[r²SCAN] Mg13Ir3 (R-3c): mean ε2 of the transitions between bands from 800 to 2500 nm = 37.4, mean absorption of a small sphere in water from 700 to 1350 nm = 6.8 μm² per μm³, mean absorption of a small sphere in water from 400 to 700 nm = 18.7 μm² per μm³